Calculations on beta-indium sulphide with r²SCAN yield a magnetic moment of 0.00 μB/formula unit.
Calculations on tetragonal InGaGe2Te [I-4m2] with r2SCAN+rVV10 yield a net moment of 0.00 μB/formula unit.
With r²SCAN, we obtain for monoclinic potassium sodium plutonium chloride (KNaPuCl6) [Cm] (remark: another spin order may be lower) a magnetic moment of 4.00 μB/formula unit.
Calculations on ThAsSe [P4/nmm] with r²SCAN yield a net moment of 0.00 μB/formula unit.
With r²SCAN, we obtain for Cs2RbCu3P2 [R-3m] a total magnetic moment per formula unit of 0.00 μB.
With PBE0, we obtain for NaAlF4 [Cmcm] a magnetic moment of 0.00 μB/formula unit.
With r2SCAN+rVV10, we obtain for trigonal magnesium bismuth iodide (Mg2BiI) [P-3m1] a net moment per formula unit of 0.00 μB.
With r²SCAN, we obtain for tetragonal potassium nickel oxide (K3NiO2) [P4/mmm] a magnetic moment of 0.00 μB/formula unit.
Calculations on tetragonal intermetallic FeNi15Zn4 [P4/mmm] with r²SCAN yield a net magnetic moment of 10.79 μB per formula unit.
Calculations on cubic intermetallic Gd4Ru3Pd [Im-3m] with r²SCAN yield a magnetic moment per formula unit of 28.34 μB.
Calculations on monoclinic dimanganese trioxide (Mn2O3) [C2/c] with r²SCAN yield a magnetic moment of 0.00 μB/formula unit.
With r2SCAN+rVV10, we obtain for tetragonal thallium indium ditelluride [I4/mcm] a total spin moment of 0.00 μB per formula unit.
Calculations on triclinic strontium yttrium molybdenum fluoride (SrY7Mo8F48) [P-1] with r2SCAN+U (remark: the magnetic order is undecided) yield a total spin moment of 11.00 μB/formula unit.
Calculations on monoclinic rubidium copper fluoride (RbCu4F8) [C2/m] with r²SCAN yield a magnetic moment of 3.00 μB per formula unit.
Calculations on rhombohedral Ge2AsSe2 [R-3m] with r2SCAN+rVV10 yield a magnetic moment of 0.00 μB/formula unit.
With r2SCAN+U, we obtain for K2NiF4-type Sr2CrO4 a net moment per formula unit of 0.00 μB.